Within DFT-r2SCAN, V6AuSn (Pm-3) (remark: With all its spins parallel, the crystal lies 49 meV per spin above this order in r2SCAN, which is far less than in the model. So its spins don't follow the model, and none of these values can be relied on) is found to have a paramagnetic Curie temperature θp of -1060 K.

Sr2CrSnO6 (C2/m, No. 12) was studied in r²SCAN+U, where its paramagnetic Curie temperature θp equals 5.2 K.

Within DFT-r2SCAN, RuPd7Pt4 (P-3m1) is found to have a paramagnetic Curie temperature θp of 227 K and a magnon bandwidth of 564 meV.

Within r²SCAN+U, Cr3B7O13Br (F-43c) is found to have a paramagnetic Curie temperature θp of -56 K.

Within r²SCAN+U, ZnNiAl4O8 (R3m, No. 160) is found to have a paramagnetic Curie temperature θp of -13 K.

Within DFT-r2SCAN, Co2NiAlC (P4/mmm, No. 123) (remark: With all its spins parallel, the crystal lies 20 meV per spin above this order in r2SCAN, which is far more than in the model. So its spins don't follow the model, and none of these values can be relied on) is found to have a paramagnetic Curie temperature θp of 368 K.

Li4TaVO6 (C2, No. 5) was studied in r²SCAN+U, where its paramagnetic Curie temperature θp equals -3.8 K.

Within DFT-r2SCAN, Sr3Mn2Cu2As4 (P-3m1, No. 164) is found to have a paramagnetic Curie temperature θp of -1540 K.